Calculated properties

Compound & Space group & System & Theory & Seebeck coefficient at room temperature and a carrier concentration of 1e+18 cm⁻³ [μV/K] & Seebeck coefficient at room temperature and a carrier concentration of 1e+19 cm⁻³ [μV/K] & Seebeck coefficient at room temperature and a carrier concentration of 1e+20 cm⁻³ [μV/K] & Seebeck coefficient at room temperature and a carrier concentration of 1e+21 cm⁻³ [μV/K] \\
\hline
Ge2ON2 & Cmc21 & holes & r2SCAN + spin-orbit coupling & 649 & 451 & 263 & 118 \\